DFT results

According to r2SCAN+rVV10, Hf3TeSe2S3 [Cmc21] has a volume per atom of 26 Å3/atom.
According to DFT (PBE), willemite-II silicon nitride (+3% (111) biaxial strain) has an ε(0) of 10. In experiments on unstrained Si3N4 (amorphous), the static permittivity is 7.5 (298 K).
According to DFT (r2SCAN), PaAu2Cd [Fm-3m, no. 225] has a heat of formation of -0.4 eV atom⁻¹.
At the DFT (PBEsol) level, fluorite calcium fluoride (+4.5% (001) biaxial strain) shows a lowest zone-center optical phonon frequency (negative if imaginary) of 204.4 cm-1.